{"compound": "SrLaGa₂", "space_group": "#11", "method": "DFT (r2SCAN)", "mean imaginary part of the interband dielectric function from 800 to 2500 nm": 26}
{"compound": "NiCuSb4", "space_group": "P21/c", "method": "DFT (r2SCAN)", "mean imaginary part of the interband dielectric function from 800 to 2500 nm": 51}
{"compound": "Sc₃Mo₄", "space_group": "#139", "method": "DFT (r2SCAN)", "mean imaginary part of the interband dielectric function from 800 to 2500 nm": 34}
{"compound": "SrPdBi", "space_group": "#62", "method": "r2SCAN+rVV10", "mean imaginary part of the interband dielectric function from 800 to 2500 nm": 17}
{"compound": "MnCoGa₂", "space_group": "#123", "method": "DFT (r2SCAN)", "mean imaginary part of the interband dielectric function from 800 to 2500 nm": 29}
{"compound": "CaY2Zn4Si4", "space_group": "Immm", "method": "DFT (r2SCAN)", "mean imaginary part of the interband dielectric function from 800 to 2500 nm": 20}
{"compound": "WPd₄Pt₄", "space_group": "#139", "method": "DFT (r2SCAN)", "mean imaginary part of the interband dielectric function from 800 to 2500 nm": 60}
{"compound": "BaAgAl₂", "space_group": "#63", "method": "DFT (r2SCAN)", "mean imaginary part of the interband dielectric function from 800 to 2500 nm": 20}
{"compound": "Ca₃CuSi₃", "space_group": "#12", "method": "DFT (r2SCAN)", "mean imaginary part of the interband dielectric function from 800 to 2500 nm": 10}
{"compound": "Sr₆MgZn₅", "space_group": "#65", "method": "DFT (r2SCAN)", "mean imaginary part of the interband dielectric function from 800 to 2500 nm": 27}
{"compound": "Hf3Mn", "space_group": "Immm", "method": "DFT (r2SCAN)", "mean imaginary part of the interband dielectric function from 800 to 2500 nm": 30}
{"compound": "La₂RuSn₄", "space_group": "#38", "method": "DFT (r2SCAN)", "mean imaginary part of the interband dielectric function from 800 to 2500 nm": 27}
{"compound": "MgPdP", "space_group": "#11", "method": "DFT (r2SCAN)", "mean imaginary part of the interband dielectric function from 800 to 2500 nm": 24}
{"compound": "Ag₄InP₁₀", "space_group": "#160", "method": "DFT (r2SCAN)", "mean imaginary part of the interband dielectric function from 800 to 2500 nm": 3.1}
{"compound": "Sr2ZnGa5", "space_group": "Cmcm", "method": "DFT (r2SCAN)", "mean imaginary part of the interband dielectric function from 800 to 2500 nm": 28}
{"compound": "CePt3B", "space_group": "P4mm", "method": "DFT (r2SCAN)", "mean imaginary part of the interband dielectric function from 800 to 2500 nm": 30}
{"compound": "Ti₂GaSi", "space_group": "#38", "method": "DFT (r2SCAN)", "mean imaginary part of the interband dielectric function from 800 to 2500 nm": 29}
{"compound": "Zr₂NbBi", "space_group": "#123", "method": "DFT (r2SCAN)", "mean imaginary part of the interband dielectric function from 800 to 2500 nm": 30}
{"compound": "LaRhIn", "space_group": "#189", "method": "DFT (r2SCAN)", "mean imaginary part of the interband dielectric function from 800 to 2500 nm": 39}
{"compound": "Ir₃Ga₂B", "space_group": "#25", "method": "DFT (r2SCAN)", "mean imaginary part of the interband dielectric function from 800 to 2500 nm": 22}
{"compound": "Ac₄Rh₃", "space_group": "#12", "method": "DFT (r2SCAN)", "mean imaginary part of the interband dielectric function from 800 to 2500 nm": 21}
{"compound": "Pt₂AuZn", "space_group": "#123", "method": "DFT (r2SCAN)", "mean imaginary part of the interband dielectric function from 800 to 2500 nm": 19}
{"compound": "Hf₂AuGa₃", "space_group": "#8", "method": "DFT (r2SCAN)", "mean imaginary part of the interband dielectric function from 800 to 2500 nm": 36}
{"compound": "PrPdIn", "space_group": "#189", "method": "DFT (r2SCAN)", "mean imaginary part of the interband dielectric function from 800 to 2500 nm": 29}
{"compound": "Zr₄Ru₅Al", "space_group": "#123", "method": "DFT (r2SCAN)", "mean imaginary part of the interband dielectric function from 800 to 2500 nm": 22}
{"compound": "Zr₃Au₂Al₇", "space_group": "#166", "method": "DFT (r2SCAN)", "mean imaginary part of the interband dielectric function from 800 to 2500 nm": 42}
{"compound": "MoRuP₂", "space_group": "#194", "method": "DFT (r2SCAN)", "mean imaginary part of the interband dielectric function from 800 to 2500 nm": 33}
{"compound": "Y8Si3AsTe3", "space_group": "R-3m", "method": "r2SCAN+rVV10", "mean imaginary part of the interband dielectric function from 800 to 2500 nm": 11}
{"compound": "Zr₂Ni₂Sn", "space_group": "#136", "method": "DFT (r2SCAN)", "mean imaginary part of the interband dielectric function from 800 to 2500 nm": 39}
{"compound": "Ba₃Pt", "space_group": "#63", "method": "r2SCAN+rVV10", "mean imaginary part of the interband dielectric function from 800 to 2500 nm": 28}
{"compound": "HfTi₃Bi₂As₂", "space_group": "#156", "method": "DFT (r2SCAN)", "mean imaginary part of the interband dielectric function from 800 to 2500 nm": 34}
{"compound": "Pt₉Ga₂Sn", "space_group": "#123", "method": "DFT (r2SCAN)", "mean imaginary part of the interband dielectric function from 800 to 2500 nm": 24}